monoclinic PbTe₂Zn in Cm by r²SCAN+rVV10 → cell volume (Z = 2) 274.0 Å³
monoclinic HfIrSiTe₆ in P2₁/m by r²SCAN+rVV10 → conventional cell volume 1013 Å³, number of formula units Z 4
rhombohedral AsCa₂CuSn₂ in R3m by DFT-r2SCAN → volume of the conventional unit cell (hexagonal axes, 18 atoms) 451.8 Å³
monoclinic InPt₂Y in P2₁/m by DFT-r2SCAN → unit cell volume 161.6 Å³, number of atoms in the cell 8, volume per atom 20.20 Å³
GdIrSn in P-62m by DFT-r2SCAN → conventional cell volume 193.0 Å³, number of atoms in the cell 9
trigonal MoVZr in P3m1 by DFT-HSE06 → conventional cell volume (Z = 1) 50.57 Å³
monoclinic CaF₇Rh in P2₁ by DFT-r2SCAN → unit cell volume (18 atoms) 262.8 Å³
IrVI6 in P-31m by r²SCAN+D4 → conventional cell volume 282.8 Å³, number of formula units Z 1